Simulation summary

RaSr2NiO5 (Immm)
functional: DFT-PBEsol
net moment per formula unit: 0.21 μB

MgFeAlCr3O8 (P1)
functional: r2SCAN+U
net moment per formula unit: 0.00 μB